Simulation summary

crystal, space group, system, method, remark, result
RhSrGe3, I4mm, -, r²SCAN, -, average on-site force constant of Sr 75 N/m; average on-site force constant of Rh 181 N/m; average on-site force constant of Ge 102 N/m
SbO2F, Cc, H interstitial (H_{i}), HSE, further charges may be stable, (+/0) thermodynamic transition level above the valence band edge 3.18 eV; (+/0) thermodynamic transition level below the conduction band edge 0.05 eV